Calculated properties

crystal; symmetry; functional; result
NaAlF4; Cmcm; r2SCAN meta-GGA; "electron mass (along a) 0.58 m_e; electron mass (along b) 0.59 m_e; electron mass (along c) 0.59 m_e"
Lu2MnTiO6; P2_1/c; r2SCAN+U; "electron mass (at 9° from [10−1]) 3.5 m_e; electron mass (along b) 3.7 m_e; electron mass (at 27° from [101]) 5.4 m_e"
GaTeF; Pnnm; r2SCAN+rVV10; "electron mass (along c) 0.18 m_e; electron mass (along a) 0.81 m_e; electron mass (along b) 2.4 m_e"
FrGdSe2; R-3m; r2SCAN+rVV10; "electron mass (in the ab plane) 0.48 m_e; electron mass (along c) 0.60 m_e"